DFT results

1. As2GaK2Na (Ibam), 300 K: r2SCAN+rVV10 κL along a 2.0 W/m-K, κL,b 1.2 W/m-K, lattice part of the thermal conductivity along c 2.7 W/m-K